First-principles data

## Cs4CuAgAs2 (space group C2/m)
vdW-DF2 results
me*: 0.24 m_0

## Rb3PaS4 (space group Cmmm)
r2SCAN+rVV10 results
me*: 7.90 m_0